Calculated properties

When Nd₄N₂Se₃ [C2/m, No. 12] is calculated with r²SCAN (remark: 4f moments left out), the net magnetic moment per formula unit is 0.00 μB. When YZrAs (yttrium zirconium arsenide) [P4/nmm, No. 129] is calculated with r²SCAN, the net moment per formula unit is 0.57 μB. When GdPd2In [Fm-3m] is calculated with optB88-vdW+U (remark: other calculations of this phase find no net moment), the magnetic moment is 7.26 μB/formula unit. We ran r²SCAN on ThTaO₄Cl [P2₁/m, No. 11] and found that its magnetic moment per formula unit is 0.00 μB. When the Co-Ag compound Co₂Ag₃ [R3̄m, No. 166] is calculated with r²SCAN (remark: another spin order may be lower), the net moment is 3.83 μB per formula unit. We ran r²SCAN on Sc₄Mn₄Si₃Ge [Pm, No. 6] (remark: another spin order may be lower) and found that its net moment is 13.52 μB/formula unit. When Ca₃C₃Se [P6̄m2, No. 187] is calculated with B3LYP, the total magnetic moment is 0.00 μB/formula unit. We ran r²SCAN+rVV10 on M'-thulium tantalate (remark: 4f moments left out) and found that its total spin moment per formula unit is 0.00 μB. When BaGe3 [P63/mmc] is calculated with r²SCAN, the net moment is 0.00 μB per formula unit. When the Y-Sc-Cu-Al compound YSc₂Cu₆Al₃ [C2/m, No. 12] is calculated with r²SCAN, the magnetic moment is 0.00 μB per formula unit. When zinc metaarsenite (ZnAs₂O₄) [P4/mnc, No. 128] is calculated with r²SCAN+rVV10, the total magnetic moment is 0.00 μB/formula unit. When Mn₂AuC (manganese gold carbide) [C2/m, No. 12] is calculated with DFT-LDA (remark: another spin order may be lower), the total spin moment per formula unit is 4.94 μB. When the K-Au compound KAu₄ [I4/mmm, No. 139] is calculated with r²SCAN, the total magnetic moment per formula unit is 0.00 μB. When Th₃Co₃Sb₄ (thorium cobalt antimonide) [I4̄3d, No. 220] is calculated with r²SCAN+rVV10, the net magnetic moment is 3.0 μB per formula unit. When EuAsO₂I [Cmcm, No. 63] is calculated with r²SCAN, the magnetic moment is 7.0 μB/formula unit. We ran r²SCAN+U on Ce₃TiO₇ (cerium titanium oxide) [Cmcm, No. 63] and found that its magnetic moment is 2.00 μB per formula unit. When Ca2Ti5O9 [Pmm2] is calculated with r²SCAN+U, the total magnetic moment per formula unit is 0.00 μB. When Ga₂SiO₅ [P1̄, No. 2] is calculated with r²SCAN, the net magnetic moment is 0.00 μB/formula unit. When the Ag-Pt-Ni compound Ag₅Pt₄Ni [Pmmm, No. 47] is calculated with HSEsol (remark: another spin order may be lower), the net moment is 1.01 μB per formula unit. When CdIn4As4Te [P-3m1] is calculated with r²SCAN+rVV10 (remark: the magnetic order is undecided), the magnetic moment is 0.25 μB/formula unit. We ran r²SCAN+rVV10 on barium iron niobate (Ba₂FeNbO₆) [P4/mmm, No. 123] (remark: not the ground state) and found that its net moment is 4.75 μB/formula unit. We ran r²SCAN on GaCr3Se5 [C2/m] and found that its total spin moment per formula unit is 9.0 μB. We ran r²SCAN on K2Ni3Se4 [Fmmm] and found that its magnetic moment is 0.00 μB per formula unit. When HfNbB₄ (hafnium niobium boride) [P6/mmm, No. 191] is calculated with r²SCAN, the net moment per formula unit is 0.00 μB. We ran r²SCAN+rVV10 on rock-salt cesium iodide and found that its net magnetic moment is 0.00 μB per formula unit. When Na₂TlCeI₆ (sodium thallium cerium iodide) [R3, No. 146] is calculated with r²SCAN+U, the net magnetic moment is 1.0 μB per formula unit. We ran r²SCAN on the Rh-In compound Rh₃In [P6₃/mmc, No. 194] and found that its total spin moment per formula unit is 0.00 μB. When H₄NiNBr₃ [P6₃, No. 173] is calculated with LAK (remark: another spin order may be lower), the total spin moment is 2.00 μB per formula unit. When palladium(II) oxychloride (Pd₂OCl₂) [I4₁/amd, No. 141] is calculated with GGA-PBE, the magnetic moment per formula unit is 0.00 μB. We ran vdW-DF-cx on Hf8Te7Se32S [C2/m] and found that its magnetic moment is 0.00 μB/formula unit. We ran r²SCAN+rVV10 on KPaPuS₄ (potassium protactinium plutonium sulfide) [Imma, No. 74] and found that its magnetic moment per formula unit is 6.00 μB. We ran LDA+U on LaTi₂FeO₆ (lanthanum titanium iron oxide) [R3, No. 146] (remark: another spin order may be lower) and found that its net moment is 3.31 μB/formula unit.